Simulation summary

Compound, Symmetry, Method, Splitting of the conduction edge between the spins by G0W0 from HSE06 with spin-orbit coupling [eV], Band gap by G0W0 from HSE06 with spin-orbit coupling [eV], Margin from the conduction edge up to the lowest empty d level by G0W0 from HSE06 with spin-orbit coupling [eV]
monoclinic Ti3FeKO8, Cm, spin-polarised G0W0 from HSE06 (with PBEsol+U's spin-orbit coupling added), 0.00, 4.45, 0.00